Computed values

## AlNbO4 (space group F-43m)
BLYP results
volume of the conventional unit cell: 587.3 Å³
number of atoms in the cell: 24
volume per atom: 24.47 Å³

## Pb16Tm7LuSb8O48 (space group C2)
r²SCANh results
volume of the unit cell: 2246 Å³
number of atoms in the cell: 160

## Mo2ZrTiO8 (space group C222)
PET-OMat-S (machine-learned potential) results
unit cell volume: 319.9 Å³
number of formula units Z: 2

## PbMnF6 (space group R-3m)
HSE06 results
conventional cell volume (hexagonal axes, 24 atoms): 313.4 Å³
volume per atom: 13.06 Å³

## AlNBr4 (space group C2/m)
rev-vdW-DF2 results
unit cell volume: 678.7 Å³
number of atoms in the cell: 24
volume per atom: 28.28 Å³

## TbB3O6 (space group P63)
PBE results
unit-cell volume (Z = 2): 175.0 Å³

## ScCoSi3 (space group Cmmm)
r2SCAN results
unit cell volume: 301.0 Å³
number of atoms in the cell: 20

## WCu3 (space group P-1)
r2SCAN results
volume of the unit cell (80 atoms): 1014 Å³

## InGaAl2P4 (space group Pm)
PET-MAD-S 1.6 (machine-learned potential) results
unit cell volume (8 atoms): 173.5 Å³

## SbInPAs (space group R3m)
r²SCAN+rVV10 results
unit cell volume (hexagonal axes): 363.8 Å³
number of formula units Z: 3
volume per atom: 30.32 Å³

## BaCr2RuO6 (space group Ama2)
r²SCAN+U results
volume of the conventional unit cell (40 atoms): 568.4 Å³

## FeRu2Co5Ni2 (space group Cm)
MACE-MPA-0 (machine-learned potential) results
volume of the unit cell (20 atoms): 232.5 Å³